Simulation summary

| formula | symmetry | case | functional | remark | result |
|---|---|---|---|---|---|
| tetragonal GaBAs2 | P-4m2 | (001)-plane biaxial strain: +2%, cell clamped out of plane | MS2 | - | energy relative to the unstrained cell 11.29 meV/atom; mean in-plane stress, positive in tension 4.946 GPa |
| B2 RuAl | Pm-3m | (001) plane strained biaxially by +2.4% | DFT (PBEsol) | doubtful | energy relative to the unstrained cell 14.98 meV/atom |
| zinc-blende BP | - | +0.5% [111] uniaxial strain | PBE+D3(BJ) | - | energy relative to the unstrained cell 0.355 meV/atom; uniaxial stress, positive in tension 2.097 GPa |
| ZrO2 | P42/nmc | +1% biaxial strain in the (001) plane | rigid-ion Morse (force field) | doubtful | energy relative to the unstrained cell 5.017 meV/atom; mean in-plane stress, positive in tension 7.182 GPa |
| O3-NaCoO2 | R-3m | +1.6% uniaxial strain along [1-100] | DFT (PBEsol) | - | energy relative to the unstrained cell 2.039 meV/atom; uniaxial stress, positive in tension 4.491 GPa |
| ε-Ti2N | - | +2.4% [110] uniaxial strain | GFN1-xTB (tight binding) | - | energy relative to the unstrained cell 1.839 meV/atom; uniaxial stress, positive in tension 1.919 GPa |
| K2PtBr4 | P4/mmm | -1% biaxial strain in the (001) plane | DFT (PBEsol) | - | energy relative to the unstrained cell 0.688 meV/atom; mean in-plane stress, positive in tension -0.304 GPa |
| tetragonal ScGaAlN3 | I4mm | under +3% shear between [110] and [001] | PET-MAD-S 1.6 (machine-learned potential) | - | energy relative to the unstrained cell 5.442 meV/atom; shear stress 5.949 GPa |
| NiAs-type MoN | - | +1.5% [0001] uniaxial strain | DFT (PBE) | doubtful | energy relative to the unstrained cell 4.254 meV/atom |
| tetragonal GaAl2N3 | I4/mmm | (100) plane strained biaxially by -2.25% | r2SCAN meta-GGA | - | energy relative to the unstrained cell 19.25 meV/atom; mean in-plane stress, positive in tension -16.41 GPa |
| cubic ReO3 | Pm-3m | +2.4% biaxial strain in the (001) plane, other dimensions held | PET-OMat-S (machine-learned potential) | - | energy relative to the unstrained cell 28.91 meV/atom; mean in-plane stress, positive in tension 13.33 GPa |
| Al | - | (110) plane strained biaxially by +1% | RPBE | doubtful: the k-mesh, or the interpolation on it, may be too coarse | energy relative to the unstrained cell 1.136 meV/atom; mean in-plane stress, positive in tension 1.449 GPa |
| trigonal ordered Mg0.5Cd0.5S | P3m1 | +1.5% [0001] uniaxial strain | DFT (PBEsol) | - | energy relative to the unstrained cell 0.957 meV/atom; uniaxial stress, positive in tension 0.957 GPa |
| tetragonal Ge2SiC | P-4m2 | (001) plane strained biaxially by -1.5% | PET-OMat-S (machine-learned potential) | - | energy relative to the unstrained cell 4.121 meV/atom; mean in-plane stress, positive in tension -2.670 GPa |
| Be | P63/mmc | +2.4% uniaxial strain along [0001] | r2SCAN meta-GGA | doubtful | energy relative to the unstrained cell 5.660 meV/atom |
| Li2O | Fm-3m | -1% biaxial strain in the (001) plane | DFT-LDA | - | energy relative to the unstrained cell 1.435 meV/atom; mean in-plane stress, positive in tension -2.566 GPa |
| LiBGeO4 | I-4 | +1.6% biaxial strain in the (001) plane | PET-OMat-S (machine-learned potential) | - | energy relative to the unstrained cell 2.046 meV/atom; mean in-plane stress, positive in tension 2.002 GPa |
| rhombohedral Ba2N | R-3m | (0001) plane strained biaxially by +3% | SevenNet-l3i5 (machine-learned potential) | - | energy relative to the unstrained cell 11.25 meV/atom; mean in-plane stress, positive in tension 1.586 GPa |
| Na2HgO2 | I4/mmm | -3% biaxial strain in the (001) plane | PBE+D3(BJ) | - | energy relative to the unstrained cell 9.786 meV/atom; mean in-plane stress, positive in tension -3.449 GPa |
| zinc-blende BeSe | - | +1.2% [110] uniaxial strain | SCAN | - | energy relative to the unstrained cell 1.032 meV/atom; uniaxial stress, positive in tension 1.657 GPa |
| zinc-blende CdSe | F-43m | -2.4% uniaxial strain along [001], other dimensions held | MACE-MPA-0 (machine-learned potential) | - | energy relative to the unstrained cell 2.620 meV/atom; uniaxial stress, positive in tension -1.162 GPa |
| wurtzite ZnS | - | +1.6% [0001] uniaxial strain | DFT (PBE) | - | energy relative to the unstrained cell 1.839 meV/atom; uniaxial stress, positive in tension 1.879 GPa |
| cubic LaIn3 | Pm-3m | +4.5% [110] uniaxial strain, lateral dimensions fixed | DFT (PBEsol) | doubtful | energy relative to the unstrained cell 15.53 meV/atom |
| GeSe | - | nanosheet, biaxial in-plane strain ε = -3% | PET-OMat-S (machine-learned potential) | - | energy relative to the unstrained cell 13.59 meV/atom; mean in-plane stress, positive in tension -1.864 N/m |
| rutile SnO2 | P42/mnm | -0.8% biaxial strain in the (001) plane | rigid-ion Morse (force field) | - | energy relative to the unstrained cell 1.951 meV/atom; mean in-plane stress, positive in tension -3.326 GPa |
| CdTe | - | (001) plane strained biaxially by +1% | DFT (PBEsol) | - | energy relative to the unstrained cell 0.701 meV/atom; mean in-plane stress, positive in tension 0.394 GPa |
| tetragonal RuCuAl4 | I422 | -0.5% [110] uniaxial strain | SevenNet-l3i5 (machine-learned potential) | - | energy relative to the unstrained cell 0.117 meV/atom; uniaxial stress, positive in tension -0.505 GPa |
| ZnTe | - | (110) plane strained biaxially by -1.5% | MACE-MPA-0 (machine-learned potential) | - | energy relative to the unstrained cell 3.634 meV/atom; mean in-plane stress, positive in tension -1.306 GPa |
| monoclinic PdPtGeSi | Pm | -2.4% [001] uniaxial strain | MACE-MPA-0 (machine-learned potential) | - | energy relative to the unstrained cell 4.418 meV/atom; uniaxial stress, positive in tension -3.820 GPa |
| tetragonal ordered Ge0.75Si0.25 | P-4m2 | +4.5% [001] uniaxial strain | DFT (PBE) | - | energy relative to the unstrained cell 14.12 meV/atom; uniaxial stress, positive in tension 4.438 GPa |
| rhombohedral LiScS2 | R-3m | +2.25% [1-100] uniaxial strain, lateral dimensions fixed | PET-MAD-S 1.6 (machine-learned potential) | - | energy relative to the unstrained cell 3.691 meV/atom; uniaxial stress, positive in tension 2.879 GPa |
| tetragonal Rb2Mg2SbBi | P4mm | -2% [001] uniaxial strain | DFT (PBE) | - | energy relative to the unstrained cell 1.031 meV/atom; uniaxial stress, positive in tension -0.459 GPa |